Simulation summary

When orthorhombic EuAl4S7 (europium aluminum sulfide) [Pmn2_1] is calculated with r2SCAN, the principal component of the electric field gradient at the europium site is -6.67 ×10²¹ V/m², the asymmetry parameter of the electric field gradient at Eu is 0.03, the Eu quadrupolar coupling constant CQ (absolute value) is 146 MHz and the frequency of the uppermost Eu NQR line is 43.7 MHz. When tetragonal YFe4Si6 (yttrium iron silicide) [I-42m] is calculated with r2SCAN, the principal component of the electric field gradient at the yttrium site is 11.3 ×10²¹ V/m², the asymmetry parameter of the electric field gradient at Y is 0.11, the principal component of the electric field gradient at the iron site is 4.49 ×10²¹ V/m² and the asymmetry parameter of the electric field gradient at Fe is 0.46. When monoclinic Fe2TiTe3 (iron titanium telluride) [P2_1/m] is calculated with r²SCAN+rVV10, the principal component of the electric field gradient at the titanium site is -1.56 ×10²¹ V/m², the asymmetry parameter of the electric field gradient at Ti is 0.37, the Ti quadrupolar coupling constant CQ (absolute value) is 9.31 MHz and the frequency of the uppermost Ti NQR line is 1.97 MHz. When tetragonal intermetallic BaMgGa2Al [I-4m2] is calculated with r2SCAN, the principal component of the electric field gradient at the aluminum site is -0.91 ×10²¹ V/m², the asymmetry parameter of the electric field gradient at Al is 0.00, the Al quadrupolar coupling constant CQ (absolute value) is 3.24 MHz and the frequency of the uppermost Al NQR line is 0.971 MHz. We ran r2SCAN on orthorhombic Ga2AuMg3YGd2 [Amm2] and found that its principal component of the electric field gradient at the gallium site is -4.35 ×10²¹ V/m², its asymmetry parameter of the electric field gradient at Ga is 0.20, its Ga quadrupolar coupling constant CQ (absolute value) is 18.0 MHz and its frequency of the uppermost Ga NQR line is 9.05 MHz. When orthorhombic Pd5Si (palladium silicide) [Cmcm] is calculated with r2SCAN, the principal component of the electric field gradient at the silicon site is 2.75 ×10²¹ V/m² and the asymmetry parameter of the electric field gradient at Si is 0.02. We ran r²SCAN+U+rVV10 on TlCrTiCl6 [C2/c] and found that its principal component of the electric field gradient at the thallium site is -5.74 ×10²¹ V/m², its asymmetry parameter of the electric field gradient at Tl is 0.28, its principal component of the electric field gradient at the chromium site is -6.66 ×10²¹ V/m², its asymmetry parameter of the electric field gradient at Cr is 0.10, its Cr quadrupolar coupling constant CQ (absolute value) is 24.2 MHz and its frequency of the uppermost Cr NQR line is 12.1 MHz. When orthorhombic Cu2ZrF8 (copper zirconium fluoride) [I222] is calculated with r²SCAN+U, the principal component of the electric field gradient at the copper site is -20.2 ×10²¹ V/m², the asymmetry parameter of the electric field gradient at Cu is 0.06, the Cu quadrupolar coupling constant CQ (absolute value) is 107 MHz, the frequency of the uppermost Cu NQR line is 53.8 MHz, the principal component of the electric field gradient at the zirconium site is -7.25 ×10²¹ V/m² and the asymmetry parameter of the electric field gradient at Zr is 0.65. We ran r2SCAN on orthorhombic InSc2IO8 [Cmmm] and found that its principal component of the electric field gradient at the scandium site is -2.74 ×10²¹ V/m², its asymmetry parameter of the electric field gradient at Sc is 0.85, its Sc quadrupolar coupling constant CQ (absolute value) is 14.6 MHz, its frequency of the uppermost Sc NQR line is 2.88 MHz, its principal component of the electric field gradient at the indium site is -20.4 ×10²¹ V/m² and its asymmetry parameter of the electric field gradient at In is 0.89. When RbK2UTe4 [P2/m] is calculated with r²SCAN+rVV10, the principal component of the electric field gradient at the rubidium site is -3.14 ×10²¹ V/m², the asymmetry parameter of the electric field gradient at Rb is 0.59, the Rb quadrupolar coupling constant CQ (absolute value) is 10.1 MHz and the frequency of the uppermost Rb NQR line is 5.35 MHz. We ran r²SCAN+rVV10 on triclinic AgPS4 [P-1] and found that its principal component of the electric field gradient at the phosphorus site is -1.04 ×10²¹ V/m² and its asymmetry parameter of the electric field gradient at P is 0.72. We ran r2SCAN on tetragonal La2InGe2 (lanthanum indium germanide) [P4/mbm] and found that its principal component of the electric field gradient at the lanthanum site is 9.53 ×10²¹ V/m², its asymmetry parameter of the electric field gradient at La is 0.35, its La quadrupolar coupling constant CQ (absolute value) is 47.4 MHz, its frequency of the uppermost La NQR line is 10.0 MHz, its principal component of the electric field gradient at the indium site is -9.55 ×10²¹ V/m² and its asymmetry parameter of the electric field gradient at In is 0.00. We ran r²SCAN+U+rVV10 on trigonal Rb3NaCo2Cl8 (rubidium sodium cobalt chloride) [P-3m1] and found that its principal component of the electric field gradient at the sodium site is -0.31 ×10²¹ V/m², its asymmetry parameter of the electric field gradient at Na is 0.00, its Na quadrupolar coupling constant CQ (absolute value) is 0.767 MHz, its frequency of the uppermost Na NQR line is 0.384 MHz, its principal component of the electric field gradient at the cobalt site is 0.85 ×10²¹ V/m² and its asymmetry parameter of the electric field gradient at Co is 0.01. We ran r²SCAN+rVV10 on monoclinic La4As3Se [P2/c] and found that its principal component of the electric field gradient at the selenium site is 0.60 ×10²¹ V/m² and its asymmetry parameter of the electric field gradient at Se is 0.51. When ScZnGe [P63/mmc] is calculated with r2SCAN, the principal component of the electric field gradient at the zinc site is 1.77 ×10²¹ V/m², the asymmetry parameter of the electric field gradient at Zn is 0.00, the Zn quadrupolar coupling constant CQ (absolute value) is 5.23 MHz, the frequency of the uppermost Zn NQR line is 1.57 MHz, the principal component of the electric field gradient at the germanium site is -0.63 ×10²¹ V/m² and the asymmetry parameter of the electric field gradient at Ge is 0.00. We ran r2SCAN on tetragonal La2MgCu4Si3 (lanthanum magnesium copper silicide) [P-4m2] and found that its principal component of the electric field gradient at the lanthanum site is 8.64 ×10²¹ V/m², its asymmetry parameter of the electric field gradient at La is 0.57, its La quadrupolar coupling constant CQ (absolute value) is 43.0 MHz, its frequency of the uppermost La NQR line is 8.91 MHz, its principal component of the electric field gradient at the magnesium site is -0.23 ×10²¹ V/m² and its asymmetry parameter of the electric field gradient at Mg is 0.00. When tetragonal HfTiAg2Ge4 (hafnium titanium silver germanide) [P4mm] is calculated with r2SCAN, the principal component of the electric field gradient at the hafnium site is 6.25 ×10²¹ V/m², the asymmetry parameter of the electric field gradient at Hf is 0.00, the Hf quadrupolar coupling constant CQ (absolute value) is 509 MHz, the frequency of the uppermost Hf NQR line is 109 MHz, the principal component of the electric field gradient at the titanium site is -0.52 ×10²¹ V/m² and the asymmetry parameter of the electric field gradient at Ti is 0.00. When rhombohedral intermetallic Ba2RhPdGa6 [R-3m] is calculated with r2SCAN, the principal component of the electric field gradient at the palladium site is 2.97 ×10²¹ V/m², the asymmetry parameter of the electric field gradient at Pd is 0.00, the Pd quadrupolar coupling constant CQ (absolute value) is 47.4 MHz, the frequency of the uppermost Pd NQR line is 14.2 MHz, the principal component of the electric field gradient at the gallium site is -8.68 ×10²¹ V/m² and the asymmetry parameter of the electric field gradient at Ga is 0.52. When hexagonal intermetallic La3Ir2PdSn3 [P-62m] is calculated with r2SCAN, the principal component of the electric field gradient at the lanthanum site is -9.91 ×10²¹ V/m², the La quadrupolar coupling constant CQ (absolute value) is 49.4 MHz, the frequency of the uppermost La NQR line is 10.5 MHz and the asymmetry parameter of the electric field gradient at Pd is 0.00. We ran r²SCAN+U on monoclinic Mg3FeAl12Si4O36B4 [Pm] and found that its principal component of the electric field gradient at the iron site is 18.4 ×10²¹ V/m² and its asymmetry parameter of the electric field gradient at Fe is 0.03. We ran r²SCAN+rVV10 on orthorhombic AgK2PSe4 [Fddd] and found that its principal component of the electric field gradient at the phosphorus site is 0.111 ×10²¹ V/m², its asymmetry parameter of the electric field gradient at P is 0.18, its principal component of the electric field gradient at the selenium site is 45.8 ×10²¹ V/m² and its asymmetry parameter of the electric field gradient at Se is 0.32. We ran r2SCAN on cubic HfFe4P12 (hafnium iron phosphide) [Im-3] and found that its principal component of the electric field gradient at the hafnium site is 0.00 ×10²¹ V/m², its principal component of the electric field gradient at the iron site is 4.48 ×10²¹ V/m², its asymmetry parameter of the electric field gradient at Fe is 0.00, its principal component of the electric field gradient at the phosphorus site is -6.12 ×10²¹ V/m² and its asymmetry parameter of the electric field gradient at P is 0.59. When Ba2PbO3 [P-1] is calculated with r2SCAN, the principal component of the electric field gradient at the lead site is -40.1 ×10²¹ V/m² and the asymmetry parameter of the electric field gradient at Pb is 0.38. We ran r²SCAN+U on GaCrF5 [C2/c] and found that its principal component of the electric field gradient at the gallium site is 2.46 ×10²¹ V/m², its asymmetry parameter of the electric field gradient at Ga is 0.63, its Ga quadrupolar coupling constant CQ (absolute value) is 10.2 MHz, its frequency of the uppermost Ga NQR line is 5.42 MHz, its principal component of the electric field gradient at the chromium site is 6.67 ×10²¹ V/m² and its asymmetry parameter of the electric field gradient at Cr is 0.41.